Computed values

## K₂CoCl₂F₄ (space group C2/m, #12)
r2SCAN+U results
density: 2.83 g/cc
E_compound − E_competing phases: 127 meV per atom